Within rev-vdW-DF2, H5NCl2 in Imm2 is found to have a cell volume of 219.1 Å³ and a number of formula units Z of 2.

orthorhombic SrLaSiO3N in Pnma, No. 62 was studied in r²SCAN, where its volume of the unit cell (28 atoms) equals 381.1 Å³ and its volume per atom equals 13.61 Å³.

cubic cobalt triphosphide (CoP3) in Im-3, No. 204 was studied in revTPSS, where its unit cell volume (Z = 8) equals 448.3 Å³.

Within PBEsol, cubic Li2PdGa in F-43m, No. 216 is found to have a conventional cell volume of 217.2 Å³ and a number of formula units Z of 4.

monoclinic ordered In0.5Al0.5Te in C2/m, No. 12 was studied in PBEsol, where its cell volume equals 563.4 Å³ and its number of atoms in the cell equals 16.

rhombohedral LiZn in R-3m, No. 166 was studied in PBE, where its unit-cell volume (hexagonal axes, Z = 3) equals 86.78 Å³.

Within r2SCAN+rVV10, antiperovskite potassium auride oxide is found to have a unit cell volume (5 atoms) of 139.5 Å³.

Within r2SCAN+rVV10, orthorhombic Ca2HgSb in Amm2, No. 38 is found to have a unit cell volume of 230.3 Å³ and a number of atoms in the cell of 8.

Within r2SCAN+rVV10, monoclinic SrGe2BrCl5 in Cm, No. 8 is found to have a volume of the unit cell of 492.5 Å³ and a number of formula units Z of 2.

Within PBE, HfMoN2 in P-6m2 is found to have a volume of the conventional unit cell (Z = 1) of 43.64 Å³.

Within mBEEF, orthorhombic ordered Sr0.5Ca0.5TiO3 in Imm2, No. 44 is found to have a unit cell volume (20 atoms) of 234.4 Å³.

Na6Hg5O8 in C2/m was studied in r²SCAN, where its volume of the unit cell equals 606.9 Å³, its number of formula units Z equals 2 and its volume per atom equals 15.97 Å³.